Computed values

Crystal	Space group	Theory	Result
Fe5Co4Al	P4mm, no. 99	r²SCAN	volume of the conventional unit cell 116.2 Å³; number of atoms in the cell 10
fluorine	I4/m, no. 87	HSE06+D3(BJ)	cell volume V (16 atoms) 323.9 Å³
ZrSSe	Pnma, no. 62	r²SCAN	unit cell volume 231.6 Å³; number of atoms in the cell 12
GeAlSbSe	P3m1, no. 156	SevenNet-0+D3(BJ) (machine-learned potential)	cell volume 103.6 Å³; number of formula units Z 1; volume per atom 25.90 Å³